Computed values

Calculations on Cs2TlIn3F12 [R-3m] with r2SCAN meta-GGA yield a cell volume (hexagonal axes, Z = 3) of 1050 Å³ and a volume per atom of 19.44 Å³. Calculations on Sc3In4Si2 [P-62m] with r2SCAN meta-GGA yield a unit cell volume (Z = 1) of 189.9 Å³. With SCAN, we obtain for SnPbSeTe [P4/mmm, tetragonal] a unit-cell volume of 123.4 Å³ and a number of formula units Z of 1. With DFT (PBEsol), we obtain for β-tin germanium a cell volume V (4 atoms) of 73.29 Å³. Calculations on ZnLi2Se2 [P3m1, trigonal] with r2SCAN meta-GGA yield a unit cell volume (Z = 1) of 95.60 Å³ and a volume per atom of 19.12 Å³. With r2SCAN meta-GGA, we obtain for Zn2AgTi [Fm-3m, cubic] a unit cell volume of 242.5 Å³ and a number of atoms in the cell of 16. With RPBE, we obtain for PbGe [F-43m, cubic] a unit cell volume of 284.7 Å³ and a number of atoms in the cell of 8. With PBE+rVV10L, we obtain for rock salt lead selenide a cell volume (8 atoms) of 235.4 Å³. Calculations on Cs4Au2BiP [Amm2] with r²SCAN+rVV10 yield a unit-cell volume of 611.4 Å³ and a number of atoms in the cell of 16. Calculations on Sc2LiO3 [P-3m1, trigonal] with DFT (PBEsol) yield a unit cell volume (Z = 1) of 61.56 Å³. With EAM (force field), we obtain for Ag5Zr [P4/mmm, tetragonal] a unit cell volume (Z = 1) of 109.2 Å³ and a volume per atom of 18.20 Å³. Calculations on In3BN4 [P-43m, cubic] with PET-OMAD-S (machine-learned potential) yield a cell volume V (8 atoms) of 99.28 Å³. With BEEF-vdW, we obtain for ZrNaCsF6 [P312, trigonal] a unit cell volume of 198.2 Å³, a number of atoms in the cell of 9 and a volume per atom of 22.02 Å³. With DFT (PBE), we obtain for T′-phase neodymium cuprate a unit cell volume (Z = 2) of 187.1 Å³. Calculations on Cs3TeH [Pm-3m, cubic] with r2SCAN meta-GGA yield a unit-cell volume of 206.3 Å³ and a number of atoms in the cell of 5. With r²SCAN+U, we obtain for Fe22Mg7O40 [Cm, monoclinic] a volume of the unit cell of 1510 Å³, a number of formula units Z of 2 and a volume per atom of 10.94 Å³.